Formula, Symmetry, Functional, Result
monoclinic CrLa2S6Sc, P2_1/c, r²SCAN, vibrational entropy (50 K) 27 J/(mol K); vibrational entropy (100 K) 90 J/(mol K); vibrational entropy (200 K) 210 J/(mol K); vibrational entropy (298 K) 297 J/(mol K); vibrational entropy (600 K) 463 J/(mol K); vibrational entropy (1000 K) 589 J/(mol K)
LaYCu2Ga2, P-3m1, r²SCAN, energy above hull 15 meV/atom; cohesive energy 4.12 eV/atom; states at Fermi level 0.59 per eV per atom; unenhanced Sommerfeld coefficient 8.40 mJ/(mol K²); density 6.61 g/cm³
trigonal Bi2Te, P-3m1, r²SCAN+rVV10, cohesive energy 2.68 eV/atom; states at Fermi level 0.04 per eV per atom; unenhanced Sommerfeld coefficient 0.30 mJ/(mol K²); density 8.63 g/cm³; formation energy with spin-orbit coupling -0.119 eV/atom
Al2AsP, P-4m2, r²SCAN, isochoric heat capacity (50 K) 14.8 J/(mol K); isochoric heat capacity (100 K) 38.8 J/(mol K); isochoric heat capacity (200 K) 71.6 J/(mol K); isochoric heat capacity (298 K) 84.8 J/(mol K); isochoric heat capacity (600 K) 95.6 J/(mol K); isochoric heat capacity (1000 K) 98.4 J/(mol K)